Computed values

r2SCAN meta-GGA run on PdPt12Zn3 (P4/mmm) finished: mean interband ε2 from 800 to 2500 nm = 68
r2SCAN meta-GGA run on Ti2PdN (Cmcm) finished: mean interband ε2 from 800 to 2500 nm = 37
r2SCAN meta-GGA run on Al₁₂Ir₆Ca (R-3m) finished: mean interband ε2 from 800 to 2500 nm = 28
r2SCAN meta-GGA run on CrP (P-6m2) finished: mean interband ε2 from 800 to 2500 nm = 9.6
r2SCAN+rVV10 run on Cu2Se (C2/m) finished: mean interband ε2 from 800 to 2500 nm = 5.7
r2SCAN meta-GGA run on In₄Ni₂MgY (Amm2) finished: mean interband ε2 from 800 to 2500 nm = 36
r2SCAN meta-GGA run on PdAs₂ (Pnnm) finished: mean interband ε2 from 800 to 2500 nm = 27
r2SCAN meta-GGA run on Cu4Ag3Au2 (C2/m) finished: mean interband ε2 from 800 to 2500 nm = 18